First-principles data

Mg15Fe (P-6m2) was studied in r²SCAN, where its total spin moment equals 0.00 μB/formula unit.

YF$_3$ (P$\bar{3}$c1) was studied in r²SCAN, where its magnetic moment equals 0.00 μB/formula unit.